Computed values

| Formula | Space group | Functional | Energy above the convex hull [meV per atom] | Cohesive energy per atom [eV atom⁻¹] | N(EF) [per eV per atom] | γ_band [mJ/(mol K²)] | Density [g/cc] |
|---|---|---|---|---|---|---|---|
| Sr2AgN | Cmcm | r2SCAN meta-GGA | 10 | 3.34 | 0.09 | 0.88 | 5.10 |